Calculated properties

[r2SCAN+rVV10] KCuIF (P3m1, no. 156): electron effective mass in the ab plane = 0.21 m₀, conduction-band effective mass along c = 0.64 m₀
[r2SCAN+rVV10] C12H8N4S4Zn (C2/c, no. 15): me* along b = 4.1 m₀, conduction-band effective mass along c = 5.0 m₀
[DFT-r2SCAN] Ba2LaNpO6 (P21/c, no. 14): me* along b = 18 m₀, effective mass of conduction electrons along a direction inclined 18° to the reciprocal lattice vector a* = 36 m₀
[DFT-r2SCAN] Ca2SnS3 (Immm): me* along b = 0.082 m₀, a-axis electron effective mass = 1.3 m₀, conduction-band effective mass along c = 1.6 m₀
[DFT-r2SCAN] Ba2Ho(BO3)2Cl (P21/m, no. 11): me* (2° from [001]) = 0.77 m₀, effective mass of conduction electrons along a direction inclined 2° to the reciprocal lattice vector a* = 1.2 m₀, me* along b = 1.4 m₀
[r2SCAN+rVV10] Cs2TlVSe4 (I-42m, no. 121): electron effective mass in the ab plane = 1.9 m₀, conduction-band effective mass along c = 1.3 m₀
[DFT-r2SCAN] SrEuTiO4 (I4mm): electron effective mass in the ab plane = 1.8 m₀
[r2SCAN+rVV10] Cs2Y2ZrSe6 (C2/m, no. 12): me* along b = 0.41 m₀, effective mass of conduction electrons along a direction inclined 12° to the reciprocal lattice vector a* = 0.88 m₀, me* (12° from [001]) = 1.8 m₀
[DFT-r2SCAN] Na2TiSe3 (C2/m, no. 12): a-axis electron effective mass = 1.5 m₀, me* along b = 2.5 m₀, effective mass of electrons along the ab-plane normal = 10 m₀